Simulation summary

[r2SCAN+rVV10] tetragonal ZrO2(001) deposited on bcc W(100) (remark: an idealized interface; this method failed its lab check): relaxed-ion A/C of the interface = -0.3 m²/F, ΔEOT (relaxed ions) = -0.1 Å
[r2SCAN+rVV10] ferroelectric orthorhombic ZrO2(110) deposited on fcc Ag(110) (remark: an idealized interface; this method failed its lab check): relaxed-ion A/C of the interface = 1.2 m²/F, ΔEOT (relaxed ions) = 0.4 Å